First-principles data

Calculations on ordered Na0.5K0.5Cl in P4/mmm with revPBE yield a conventional cell volume (4 atoms) of 121.4 Å³. Calculations on cubic BaSnO3 in Pm-3m with PBE+rVV10L yield a conventional cell volume (5 atoms) of 72.54 Å³. With PBEsol, we obtain for Ca4Ni4Al in C2/m a conventional cell volume (Z = 2) of 357.1 Å³. Calculations on Mg3HfTiMnN6 in C2 with LAK yield a conventional cell volume (Z = 2) of 244.1 Å³ and a volume per atom of 10.17 Å³. Calculations on Ba3Au4Zn2Al2 in P-3m1 with r²SCAN yield a conventional cell volume of 297.8 Å³ and a number of atoms in the cell of 11. With PBEsol, we obtain for Al2AuNi in R3m a conventional cell volume (hexagonal axes) of 176.1 Å³ and a number of formula units Z of 3. Calculations on Pd2Ni2ZrHf2As4 in Pm with r²SCAN yield a conventional cell volume of 186.8 Å³, a number of formula units Z of 1 and a volume per atom of 16.98 Å³. With r²SCAN, we obtain for NbV2B2 in P4/mbm a conventional cell volume (20 atoms) of 215.4 Å³ and a volume per atom of 10.77 Å³. Calculations on rocksalt indium mononitride with GFN1-xTB (tight binding) yield a conventional cell volume of 114.7 Å³ and a number of formula units Z of 4. With r2SCANh, we obtain for Nb12Bi3BO36 in Cm a conventional cell volume (104 atoms) of 1357 Å³. Calculations on Ti3TaCoAl5 in P4mm with r²SCAN yield a conventional cell volume (Z = 1) of 151.7 Å³. With HSE06, we obtain for pyrite-type platinum dinitride a conventional cell volume (12 atoms) of 109.4 Å³. Calculations on BiSbTe3 in P2/m with PET-OMat-S+D3(BJ) (machine-learned potential) yield a conventional cell volume (Z = 2) of 329.8 Å³. With r²SCAN, we obtain for B2 LaMg in Pm-3m a conventional cell volume of 62.95 Å³, a number of atoms in the cell of 2 and a volume per atom of 31.47 Å³. With PET-OMAD-S (machine-learned potential), we obtain for SnCd4SeTe4 in R3m a conventional cell volume (hexagonal axes) of 801.8 Å³ and a number of atoms in the cell of 30. With LDA, we obtain for PbY2CdO6 in R3 a conventional cell volume (hexagonal axes, 30 atoms) of 411.1 Å³. Calculations on TiTa3C2 in P3m1 with r²SCAN yield a conventional cell volume (Z = 1) of 81.74 Å³ and a volume per atom of 13.62 Å³. With r²SCAN, we obtain for Pd3B2 in C2/m a conventional cell volume (Z = 4) of 223.8 Å³. Calculations on HfCrAgS4 in Cm with r²SCAN yield a conventional cell volume of 283.6 Å³, a number of atoms in the cell of 14 and a volume per atom of 20.26 Å³. Calculations on Ga4Se2Te3S in P1 with PBEsol yield a conventional cell volume (10 atoms) of 272.6 Å³ and a volume per atom of 27.26 Å³. Calculations on In5O5(OH)Cl4 in P21/m with optB86b-vdW yield a conventional cell volume of 583.0 Å³ and a number of atoms in the cell of 32. With r2SCAN+rVV10, we obtain for Cs2NiFeO4 in I-4 a conventional cell volume of 282.1 Å³, a number of formula units Z of 2 and a volume per atom of 17.63 Å³. With r²SCAN, we obtain for Ca3TiOS4 in Cmcm a conventional cell volume of 3070 Å³ and a number of formula units Z of 16. Calculations on 4H-germanium in P6_3/mmc with LAK yield a conventional cell volume of 194.1 Å³ and a number of atoms in the cell of 8. Calculations on MgHg5S3Te3 in P3m1 with MS2 yield a conventional cell volume of 358.7 Å³ and a number of atoms in the cell of 12. With r²SCAN, we obtain for ZrTi3H4 in Fm-3m a conventional cell volume of 686.7 Å³ and a number of atoms in the cell of 64. With EAM (force field), we obtain for CuPt5Co4 in P4/mmm a conventional cell volume (10 atoms) of 128.7 Å³. With r2SCAN+D3(BJ), we obtain for SbNS2Cl6 in Immm a conventional cell volume (Z = 2) of 506.8 Å³. With r2SCAN+rVV10, we obtain for HfLa3Sb5 in P6_3/mcm a conventional cell volume of 509.6 Å³, a number of formula units Z of 2 and a volume per atom of 28.31 Å³. With r²SCAN, we obtain for CeCoB4 in Pbam a conventional cell volume of 239.8 Å³ and a number of formula units Z of 4. Calculations on Ta3YN6 in P2_12_12_1 with r²SCAN yield a conventional cell volume (Z = 8) of 980.0 Å³ and a volume per atom of 12.25 Å³. With r²SCAN, we obtain for gamma-nickel a conventional cell volume of 42.15 Å³ and a number of atoms in the cell of 4.